Computed values

HSE06 with spin–orbit coupling run on chalcopyrite zinc germanium diphosphide (I-42d) finished: carrier concentration n = p in the undoped material at 900 K = 7.6e+14 cm^-3
HSE06 with spin–orbit coupling run on ScInS2 (R-3m) finished: carrier concentration n = p in the undoped material at 600 K = 1.8e+16 cm^-3, carrier concentration n = p in the undoped material at 900 K = 4.6e+17 cm^-3
r²SCAN with spin–orbit coupling run on Rb5InPb8 (R-3m) (remark: The undoped crystal's own electrons and holes change the coefficient by 10 μV/K or more up to 10¹⁹ per cm³ at 600 K and up to 10²⁰ at 900 K, and the second set's often at heavier doping and lower temperature too. Those values hang on the gap, and on giving electrons and holes the same relaxation time. r2SCAN usually makes a gap too narrow. HSE06 gives these bands a gap of 0.50 eV) finished: carrier concentration n = p in the undoped material at room temperature = 1.9e+16 cm^-3, carrier concentration n = p in the undoped material at 600 K = 3.2e+18 cm^-3, carrier concentration n = p in the undoped material at 900 K = 2.3e+19 cm^-3
r²SCAN with spin–orbit coupling run on Ba2MgP2 (Ibam) (remark: The undoped crystal's own electrons and holes change the coefficient by 10 μV/K or more up to 10¹⁸ per cm³ at 900 K, and the second set's often at heavier doping and lower temperature too. Those values hang on the gap, and on giving electrons and holes the same relaxation time. r2SCAN usually makes a gap too narrow. HSE06 gives these bands a gap of 1.27 eV) finished: carrier concentration n = p in the undoped material at 600 K = 4.5e+15 cm^-3, carrier concentration n = p in the undoped material at 900 K = 2.2e+17 cm^-3
HSE06 with spin–orbit coupling run on Cu2HgGeTe2Se2 (C2) finished: carrier concentration n = p in the undoped material at room temperature = 2.1e+15 cm^-3, carrier concentration n = p in the undoped material at 600 K = 2.6e+17 cm^-3, carrier concentration n = p in the undoped material at 900 K = 2.2e+18 cm^-3
r²SCAN with spin–orbit coupling run on KTlO2 (R-3m) (remark: The undoped crystal's own electrons and holes change the coefficient by 10 μV/K or more up to 10¹⁸ per cm³ at 900 K, and the second set's often at heavier doping and lower temperature too. Those values hang on the gap, and on giving electrons and holes the same relaxation time. r2SCAN usually makes a gap too narrow. HSE06 gives these bands a gap of 2.04 eV) finished: carrier concentration n = p in the undoped material at 900 K = 7.9e+16 cm^-3
r²SCAN with spin–orbit coupling run on TlAs2O6 (P-31m) finished: carrier concentration n = p in the undoped material at 900 K = 1e+16 cm^-3
HSE06 with spin–orbit coupling run on AuAlTe2 (Pccm) finished: carrier concentration n = p in the undoped material at 900 K = 5.6e+15 cm^-3
HSE06 with spin–orbit coupling run on As2P (C2/m) finished: carrier concentration n = p in the undoped material at 900 K = 1.2e+16 cm^-3
r²SCAN with spin–orbit coupling run on Al2Te5 (I4/m) (remark: The undoped crystal's own electrons and holes change the coefficient by 10 μV/K or more up to 10¹⁸ per cm³ at 900 K, and the second set's often at heavier doping and lower temperature too. Those values hang on the gap, and on giving electrons and holes the same relaxation time. r2SCAN usually makes a gap too narrow. HSE06 gives these bands a gap of 1.58 eV) finished: carrier concentration n = p in the undoped material at 900 K = 7e+16 cm^-3
HSE06 with spin–orbit coupling run on Bi3SbTe6 (R-3m) finished: carrier concentration n = p in the undoped material at room temperature = 8.9e+17 cm^-3, carrier concentration n = p in the undoped material at 600 K = 1e+19 cm^-3, carrier concentration n = p in the undoped material at 900 K = 3e+19 cm^-3
r²SCAN with spin–orbit coupling run on CuGeIrS4 (Imma) (remark: The undoped crystal's own electrons and holes change the coefficient by 10 μV/K or more up to 10¹⁹ per cm³ at 900 K, and the second set's often at heavier doping and lower temperature too. Those values, of which some even have their sign reversed, hang on the gap, and on giving electrons and holes the same relaxation time. r2SCAN usually makes a gap too narrow. HSE06 gives these bands a gap of 1.37 eV) finished: carrier concentration n = p in the undoped material at 600 K = 4.5e+16 cm^-3, carrier concentration n = p in the undoped material at 900 K = 1.3e+18 cm^-3
r²SCAN with spin–orbit coupling run on PrRh3C (Pm-3m) (remark: The undoped crystal's own electrons and holes change the coefficient by 10 μV/K or more up to 10²¹ per cm³ at 300 K, up to 10²¹ at 600 K and up to 10²¹ at 900 K, and the second set's often at heavier doping and lower temperature too. Those values, of which some even have their sign reversed, hang on the overlap, and on giving electrons and holes the same relaxation time. r2SCAN can close a real gap. In the DFT code and without spin-orbit coupling, HSE06 gives these bands no gap) finished: carrier concentration n = p in the undoped material at room temperature = 1.4e+21 cm^-3, carrier concentration n = p in the undoped material at 600 K = 1.4e+21 cm^-3, carrier concentration n = p in the undoped material at 900 K = 1.5e+21 cm^-3
HSE06 with spin–orbit coupling run on BaCaTe4 (P4/nbm) finished: carrier concentration n = p in the undoped material at 600 K = 3.6e+16 cm^-3, carrier concentration n = p in the undoped material at 900 K = 9.8e+17 cm^-3
r²SCAN with spin–orbit coupling run on CoSc7Cl12 (R-3) (remark: The undoped crystal's own electrons and holes change the coefficient by 10 μV/K or more up to 10¹⁹ per cm³ at 300 K, up to 10²¹ at 600 K and up to 10²¹ at 900 K, and the second set's often at heavier doping and lower temperature too. Those values hang on the gap, and on giving electrons and holes the same relaxation time. r2SCAN usually makes a gap too narrow. HSE06 gives these bands a gap of 0.65 eV) finished: carrier concentration n = p in the undoped material at room temperature = 1.3e+19 cm^-3, carrier concentration n = p in the undoped material at 600 K = 2.5e+20 cm^-3, carrier concentration n = p in the undoped material at 900 K = 7.4e+20 cm^-3
r²SCAN with spin–orbit coupling run on 6H-zinc monoselenide finished: carrier concentration n = p in the undoped material at 900 K = 3.7e+14 cm^-3
r²SCAN with spin–orbit coupling run on Mg8ZnN6 (P6_3/mcm) finished: carrier concentration n = p in the undoped material at 900 K = 6.4e+15 cm^-3
HSE06 with spin–orbit coupling run on CuScHfSe4 (Imma) finished: carrier concentration n = p in the undoped material at room temperature = 6.3e+14 cm^-3, carrier concentration n = p in the undoped material at 600 K = 2e+17 cm^-3, carrier concentration n = p in the undoped material at 900 K = 2e+18 cm^-3
HSE06 with spin–orbit coupling run on PbSnTe2 (R3m) finished: carrier concentration n = p in the undoped material at room temperature = 4.4e+17 cm^-3, carrier concentration n = p in the undoped material at 600 K = 6.7e+18 cm^-3, carrier concentration n = p in the undoped material at 900 K = 2.5e+19 cm^-3
r²SCAN with spin–orbit coupling run on β-KBiSe2 (remark: The undoped crystal's own electrons and holes change the coefficient by 10 μV/K or more up to 10¹⁹ per cm³ at 900 K, and the second set's often at heavier doping and lower temperature too. Those values, of which some even have their sign reversed, hang on the gap, and on giving electrons and holes the same relaxation time. r2SCAN usually makes a gap too narrow. HSE06 gives these bands a gap of 1.17 eV) finished: carrier concentration n = p in the undoped material at 600 K = 1.7e+16 cm^-3, carrier concentration n = p in the undoped material at 900 K = 6.8e+17 cm^-3
HSE06 with spin–orbit coupling run on SrSnS2 (Cm) finished: carrier concentration n = p in the undoped material at 600 K = 6.8e+15 cm^-3, carrier concentration n = p in the undoped material at 900 K = 1.8e+17 cm^-3
r²SCAN with spin–orbit coupling run on Ba6TeSe2S3 (C2/m) finished: carrier concentration n = p in the undoped material at 900 K = 5.4e+14 cm^-3
r²SCAN with spin–orbit coupling run on BaCa2Bi2 (P-3m1) (remark: The undoped crystal's own electrons and holes change the coefficient by 10 μV/K or more up to 10¹⁸ per cm³ at 900 K, and the second set's often at heavier doping and lower temperature too. Those values hang on the gap, and on giving electrons and holes the same relaxation time. r2SCAN usually makes a gap too narrow. HSE06 gives these bands a gap of 1.18 eV) finished: carrier concentration n = p in the undoped material at 600 K = 3.9e+15 cm^-3, carrier concentration n = p in the undoped material at 900 K = 2.8e+17 cm^-3
r²SCAN with spin–orbit coupling run on RhAs2 (rhodium diarsenide) (P2_1/c) (remark: The undoped crystal's own electrons and holes change the coefficient by 10 μV/K or more up to 10¹⁹ per cm³ at 600 K and up to 10²⁰ at 900 K, and the second set's often at heavier doping and lower temperature too. Those values hang on the gap, and on giving electrons and holes the same relaxation time. r2SCAN usually makes a gap too narrow. HSE06 gives these bands a gap of 0.68 eV) finished: carrier concentration n = p in the undoped material at room temperature = 8.1e+15 cm^-3, carrier concentration n = p in the undoped material at 600 K = 2e+18 cm^-3, carrier concentration n = p in the undoped material at 900 K = 1.9e+19 cm^-3
HSE06 with spin–orbit coupling run on B20 cobalt monosilicide finished: carrier concentration n = p in the undoped material at room temperature = 1.1e+20 cm^-3, carrier concentration n = p in the undoped material at 600 K = 2.2e+20 cm^-3, carrier concentration n = p in the undoped material at 900 K = 4e+20 cm^-3
r²SCAN with spin–orbit coupling run on BaMg2Ge2 (I4/mmm) (remark: The undoped crystal's own electrons and holes change the coefficient by 10 μV/K or more up to 10²⁰ per cm³ at 300 K, up to 10²¹ at 600 K and up to 10²¹ at 900 K, and the second set's often at heavier doping and lower temperature too. Those values, of which some even have their sign reversed, hang on the overlap, and on giving electrons and holes the same relaxation time. r2SCAN can close a real gap. HSE06 gives these bands no gap) finished: carrier concentration n = p in the undoped material at room temperature = 4.3e+20 cm^-3, carrier concentration n = p in the undoped material at 600 K = 5e+20 cm^-3, carrier concentration n = p in the undoped material at 900 K = 6.2e+20 cm^-3
r²SCAN with spin–orbit coupling run on PdSnSe3 (C2/m) (remark: The undoped crystal's own electrons and holes change the coefficient by 10 μV/K or more up to 10¹⁹ per cm³ at 900 K, and the second set's often at heavier doping and lower temperature too. Those values hang on the gap, and on giving electrons and holes the same relaxation time. r2SCAN usually makes a gap too narrow) finished: carrier concentration n = p in the undoped material at 600 K = 2e+16 cm^-3, carrier concentration n = p in the undoped material at 900 K = 6.4e+17 cm^-3
r²SCAN with spin–orbit coupling run on Dy3InC (Pm-3m) (remark: The undoped crystal's own electrons and holes change the coefficient by 10 μV/K or more up to 10²⁰ per cm³ at 300 K, up to 10²⁰ at 600 K and up to 10²¹ at 900 K, and the second set's often at heavier doping and lower temperature too. Those values, of which some even have their sign reversed, hang on the overlap, and on giving electrons and holes the same relaxation time. r2SCAN can close a real gap. In the DFT code and without spin-orbit coupling, HSE06 gives these bands no gap) finished: carrier concentration n = p in the undoped material at room temperature = 7e+19 cm^-3, carrier concentration n = p in the undoped material at 600 K = 1.4e+20 cm^-3, carrier concentration n = p in the undoped material at 900 K = 2.6e+20 cm^-3
r²SCAN with spin–orbit coupling run on SrZnSbF (P4/nmm) (remark: The undoped crystal's own electrons and holes change the coefficient by 10 μV/K or more up to 10¹⁹ per cm³ at 300 K, up to 10²⁰ at 600 K and up to 10²⁰ at 900 K, and the second set's often at heavier doping and lower temperature too. Those values, of which some even have their sign reversed, hang on the gap, and on giving electrons and holes the same relaxation time. r2SCAN usually makes a gap too narrow. HSE06 gives these bands a gap of 0.35 eV) finished: carrier concentration n = p in the undoped material at room temperature = 1.2e+19 cm^-3, carrier concentration n = p in the undoped material at 600 K = 3e+19 cm^-3, carrier concentration n = p in the undoped material at 900 K = 5.3e+19 cm^-3
HSE06 with spin–orbit coupling run on cubic mercury(II) telluride (F-43m) finished: carrier concentration n = p in the undoped material at room temperature = 1.1e+18 cm^-3, carrier concentration n = p in the undoped material at 600 K = 3.6e+18 cm^-3, carrier concentration n = p in the undoped material at 900 K = 7.7e+18 cm^-3
HSE06 with spin–orbit coupling run on NbSeBr3 (P2/c) finished: carrier concentration n = p in the undoped material at 900 K = 1.3e+16 cm^-3
r²SCAN with spin–orbit coupling run on tetragonal zirconium oxide sulfide (P4/nmm) finished: carrier concentration n = p in the undoped material at 600 K = 5.3e+14 cm^-3, carrier concentration n = p in the undoped material at 900 K = 4.4e+16 cm^-3